Simulation summary

## LaAgZn2 [R3m, rhombohedral]
vdW-DF-C09 results
unit cell volume (hexagonal axes): 249.4 Å³
number of formula units Z: 3

## SrCa2Sb2 [P-3m1, trigonal]
r²SCAN results
cell volume (5 atoms): 182.5 Å³
volume per atom: 36.50 Å³

## YScInGaN4 [Pm]
PET-MAD-S 1.6 (machine-learned potential) results
cell volume V (Z = 1): 119.1 Å³

## Zn2PN3 [Cmc21]
r²SCAN results
unit cell volume: 250.6 Å³
number of formula units Z: 4

## Hf3Co8Au [P3m1, trigonal]
r²SCAN results
unit cell volume (Z = 1): 161.3 Å³
volume per atom: 13.44 Å³

## GaInAlN3 [C2/m, monoclinic]
GGA-PBEsol results
volume of the conventional unit cell: 242.8 Å³
number of atoms in the cell: 24

## Zr9W4B [P6_3/mmc, hexagonal]
r²SCAN results
conventional cell volume (28 atoms): 558.0 Å³

## Li2BaS2 [I4/mmm, tetragonal]
WC results
unit cell volume (10 atoms): 197.5 Å³

## orthorhombic perovskite KNbO3
vdW-DF3-opt1 results
unit cell volume: 128.6 Å³
number of formula units Z: 2

## Sc2MnAgC [P4/mmm, tetragonal]
HSE results
volume of the conventional unit cell: 83.41 Å³
number of atoms in the cell: 5
volume per atom: 16.68 Å³

## PdAu7 [Fm-3m, cubic]
TPSS results
unit-cell volume (32 atoms): 546.8 Å³

## cubic BaPbO3 [Pm-3m]
LDA results
conventional cell volume (5 atoms): 76.86 Å³